EAM (force field) predicts that trigonal Fe2Co3Pt (space group P-3m1) has a unit cell volume (Z = 1) of 68.51 Å³ and a volume per atom of 11.42 Å³.

SCAN predicts that Ba2YInTe5 (space group Cmc21) has a unit cell volume (36 atoms) of 1331 Å³.